K2NiF4-type SRO214
functional: rev-vdW-DF2
volume of the conventional unit cell (Z = 2): 189.8 Å³
volume per atom: 13.56 Å³

Fr6Rb2Cu5Ag3 (space group Fmmm)
functional: r2SCAN
volume of the unit cell (64 atoms): 2655 Å³

KTiH3 (space group Pm-3m, No. 221)
functional: PET-OMat-S (machine-learned potential)
remark: not the ground state
conventional cell volume (Z = 1): 64.42 Å³

GaAlSb2 (space group P-4m2)
functional: HSEsol
unit cell volume (4 atoms): 113.7 Å³

In2PSb (space group P3m1)
functional: LDA
volume of the unit cell (4 atoms): 116.3 Å³

H2TeO4 (metatelluric acid) (space group P212121, No. 19)
functional: r²SCAN+D3(BJ)
volume of the conventional unit cell (28 atoms): 306.6 Å³

Ga7AlP3As5 (space group Cm, No. 8)
functional: PBE
conventional cell volume: 723.1 Å³
number of formula units Z: 2

L12 FeNi3 (space group Pm-3m)
functional: SevenNet-0 (machine-learned potential)
cell volume: 44.16 Å³
number of formula units Z: 1

Sr2BiTaO6 (space group P21/c, No. 14)
functional: PBEsol
unit cell volume (20 atoms): 292.9 Å³
volume per atom: 14.65 Å³

ScGaN2 (space group P3m1, No. 156)
functional: PBEsol
unit-cell volume: 51.01 Å³
number of formula units Z: 1

Cd2Hg2ZnSe5 (space group Cm, No. 8)
functional: vdW-DF2
unit cell volume (20 atoms): 630.9 Å³

HfTiS4 (space group P-4m2)
functional: PBE
unit cell volume: 116.9 Å³
number of atoms in the cell: 6

BiAsTe3 (space group R3m, No. 160)
functional: r²SCAN+rVV10
volume of the conventional unit cell (hexagonal axes, 15 atoms): 473.2 Å³

alpha-diplatinum silicide
functional: PBE
unit cell volume (6 atoms): 95.22 Å³

Sr4AuGa (space group P4/mmm, No. 123)
functional: r2SCAN
unit cell volume (Z = 1): 221.4 Å³
volume per atom: 36.89 Å³

C6H4S4 (space group P21/c, No. 14)
functional: rVV10
unit-cell volume: 760.1 Å³
number of formula units Z: 4